DFT results

crystal	symmetry	system	theory	remark	result	measured
HfRhP	No. 189	constrained to the TaRhP lattice	revTPSS	-	computed Eg 0.00 eV	-
Hf5Ru4Co	No. 123	(110) face, 9.1 Å thick film	DFT-PBEsol	-	E_surf 2.37 J m-2	-
C5H12Te4	I-4	-	r2SCAN+rVV10	-	computed lowest direct band-gap energy E_dir 2.614 eV	-
La8O8Te3Se	No. 123	-	DFT-r2SCAN	-	average on-site force constant of La 180 N/m; average on-site force constant of O 135 N/m; average on-site force constant of Te 56 N/m; average on-site force constant of Se 41 N/m	-
Sc3TiCo4	No. 123	-	DFT-r2SCAN	-	incompressibility 114 GPa	-
MnInSn2S5	No. 4	-	r2SCAN+rVV10	-	incompressibility 26 GPa	-
CsAgCl2	No. 63	H interstitial	DD-RSH-CAM	-	(+/−) thermodynamic transition level above the valence band edge 3.44 eV; (+/−) thermodynamic transition level below the conduction band edge 2.31 eV	-
LuB3O6	Cc	-	G0W0 from r2SCAN (with r2SCAN's spin-orbit coupling added)	-	computed minimum direct band gap (G0W0+SOC) 8.32 eV; computed Eg,dir − Eg (G0W0+SOC) 0.11 eV	-
SnO2	No. 87	-	DFT-HSE06	without LO-TO splitting	ω_max(Γ) 760 cm-1	SnO2 (rutile, P42/mnm): highest zone-centre phonon = 782 cm⁻¹ (single crystal, B2g)
ScCo4Si2	No. 136	-	r2SCAN + SOC	-	spin magnetization μ₀M 0.73 T	-
Pd6BP	No. 163	-	DFT-r2SCAN	-	volume-normalised absorption cross-section of a small spherical particle in water over 400–700 nm 19 μm²/μm³; volume-normalised absorption cross-section of a small spherical particle in water over 700–1350 nm 5.5 μm²/μm³	-
Cs2UO2Cl4	No. 12	-	r2SCAN+rVV10	-	number of electrons in occupied 5p states per Cs atom 6.0; cesium 5p band centre (filled states only, valence band top at zero) -5.79 eV; number of electrons in occupied 6d states per U atom 1.8; uranium 6d band centre (filled states only, valence band top at zero) -2.64 eV; number of electrons in occupied 5f states per U atom 2.7; uranium 5f band centre (filled states only, valence band top at zero) -1.58 eV	-
WMoSe2S2	No. 187	substitutional Cr impurity at the W site	DFT-HSE06	-	(0/−) thermodynamic transition level above the valence band edge 0.40 eV; (0/−) thermodynamic transition level below the conduction band edge 0.85 eV	-
AgCuAl6	No. 65	-	DFT-r2SCAN	-	computed Eg 0.00 eV	-
ZnHfN2	No. 156	-	a calculation of effective masses (r2SCAN on HSE06's structure, without spin-orbit coupling)	-	electron DOS mass 6.41 m₀; valence-band DOS effective mass 1.20 m₀; direction-averaged hole mass 0.58 m₀; smallest splitting between the lowest and next conduction bands near the conduction band minimum 1.69 eV; lightest principal electron mass 0.75 m₀; maximum directional electron effective mass 3.39 m₀	-
Y2GaBi	Cmcm	-	r2SCAN+rVV10	-	interband ε2 averaged over 800–2500 nm 16	-
Ba2Ag2NiO2Se2	No. 139	(001) face, top layer a half-occupied layer of Ag, then Se	DFT-r2SCAN	-	outward relaxation of surface Ag atoms relative to the slab center -0.62 Å	-
Al5As3Sb2	No. 8	substitutional Sn impurity at the Sb site (site 1 of 2), 1 out of 6	DFT-PBEsol	-	computed maximum bandgap in the neighbourhood of the Fermi energy 0.508 eV; computed HOMO-LUMO gap 0.000 eV	-
LiH	No. 225	substitutional Cr impurity at the Li site	r2SCAN with HSE06 band edges	-	(+/0) thermodynamic transition level above the valence band edge 3.10 eV; (+/0) thermodynamic transition level below the conduction band edge 0.88 eV	-
BiAlS3	P21/c	holes	HSE06 + SOC	-	Seebeck coefficient at 300 K and a carrier concentration of 1e+18 cm⁻³ 567 uV/K; Seebeck coefficient at 300 K and a carrier concentration of 1e+19 cm⁻³ 373 uV/K; Seebeck coefficient at 300 K and a carrier concentration of 1e+20 cm⁻³ 208 uV/K; Seebeck coefficient at 300 K and a carrier concentration of 1e+21 cm⁻³ 93 uV/K	-
YPt4Sn12	No. 204	-	DFT-r2SCAN	-	wavelength of the dip in R(λ) 670 nm; reflectance at the dip minimum 57 %	-
CsH2F3	No. 19	-	DFT-r2SCAN	-	C11 28.1 GPa; C12 12.9 GPa; C13 13.8 GPa; C22 15.0 GPa; C23 4.4 GPa; C33 11.4 GPa	-
K3RbBeP2	No. 160	-	r2SCAN+D3(BJ)	-	mean atomic volume 32.3 Å3/atom	-
CdO(100) [Fm-3m] grown on MoSe2(0001) [P6_3/mmc]	-	-	r2SCAN+rVV10	-	interfacial work of separation 0.555 J m-2; shortest interatomic distance across the interface 3.05 Å; potential step due to the interface dipole -0.0132 eV	-
RbK2LiH4	No. 63	-	DFT-r2SCAN	-	mean atomic volume 20.6 Å3/atom	-
Ti5V2N8	No. 12	double counting: following, bands: r2scan, kelvin: 600	r2SCAN+DMFT at 600 K	-	magnetic-ion character at the poorer band edge in DMFT, set to 0 if gapless or if a wide band determines the gap 0.00 %	-
Pb2OClF	No. 67	-	DFT-r2SCAN	-	conduction-band Fröhlich electron–phonon coupling constant 2.37; polaron binding energy E_pol (electron) 81 meV; conduction-band polaron mass 0.60 m₀; average longitudinal optical (LO) phonon energy 33 meV	-
Ca2AcSnN	No. 123	-	r2SCAN+rVV10	-	CIE L* 67; colour parameter a* -1; b* (CIELAB color) -3; CIELAB chroma 3	-
FeCuZn	No. 107	-	DFT-r2SCAN	-	electric field gradient (EFG) Vzz at iron nuclei 6.06 ×10²¹ V/m²; Fe quadrupolar asymmetry parameter ηQ 0.00; electric field gradient (EFG) Vzz at copper nuclei 0.39 ×10²¹ V/m²; Cu quadrupolar asymmetry parameter ηQ 0.00; magnitude of the Cu quadrupole coupling constant 2.05 MHz; highest ν_NQR(Cu) 1.03 MHz	-
CoGaB2O6	No. 148	spin polarisation off	SOGGA11	doubtful: it includes the strain energy of another functional's geometry	energy relative to the ferromagnetically initialized state -799.1 meV per Co atom	-
Ca2SiS4	Pnma	neutral Si vacancy, Si-rich	DFT-r2SCAN	-	formation energy E_f 5.37 eV	-
Tl2U3TaO12	No. 2	-	r2SCAN+U	-	number of electrons in occupied 6s states per Tl atom 1.9; thallium 6s band centre (filled states only, valence band top at zero) -3.81 eV; number of electrons in occupied 6p states per Tl atom 0.4; thallium 6p band centre (filled states only, valence band top at zero) -3.16 eV; number of electrons in occupied 6d states per U atom 1.6; uranium 6d band centre (filled states only, valence band top at zero) -4.09 eV	-